Simulation summary

compound; space group; theory; result
Cs4Cu2PBi; Amm2, #38; MACE-MPA-0 (machine-learned potential); volume of the unit cell (Z = 2) 616.0 Å³
cobalt dioxide; Pbcn, #60; r2SCAN; "cell volume (12 atoms) 100.4 Å³; volume per atom 8.370 Å³"
Pt9Fe2Li; P4/mmm, #123; r2SCAN; cell volume V (Z = 1) 174.4 Å³
Pd8In3Sb; P-6m2; PBE; unit cell volume (12 atoms) 206.9 Å³
filled skutterudite Fe4PrP12; -; OFR2; "conventional cell volume 472.3 Å³; number of formula units Z 2"
BiRbS2; R-3m, #166; PBEsol; unit cell volume (hexagonal axes, 12 atoms) 336.3 Å³
GaInLi2Se2Te2; Fmm2, #42; PET-OMAD-S+D3(BJ) (machine-learned potential); "volume of the conventional unit cell 829.4 Å³; number of formula units Z 4; volume per atom 25.92 Å³"
CsCl-type ruthenium monosilicide; -; r2SCAN; conventional cell volume (2 atoms) 24.72 Å³
PdMn2O4; P21/c, #14; r²SCAN+rVV10; cell volume (Z = 2) 146.0 Å³
Ruddlesden–Popper Cs2SnI2Cl2; I4/mmm; r²SCAN+rVV10; "conventional cell volume (Z = 2) 580.3 Å³; volume per atom 41.45 Å³"
VTiCN; P3m1, #156; PBEsol; "volume of the unit cell (Z = 1) 37.24 Å³; volume per atom 9.310 Å³"
ScBiSbInO6; R3; PBEsol; "unit-cell volume (hexagonal axes) 425.1 Å³; number of formula units Z 3"
SrSiP2O8; C2/m, #12; r2SCAN; "cell volume V 280.1 Å³; number of atoms in the cell 24"
yttrium(III) selenide; Fddd, #70; r²SCAN+rVV10; "volume of the unit cell 2290 Å³; number of formula units Z 16; volume per atom 28.62 Å³"
GaAsSe; R-3m; r2SCAN; "cell volume (hexagonal axes) 473.2 Å³; number of atoms in the cell 18; volume per atom 26.29 Å³"
FeCuRb2F6; Fm-3m, #225; r²SCAN+U; unit cell volume (40 atoms) 577.6 Å³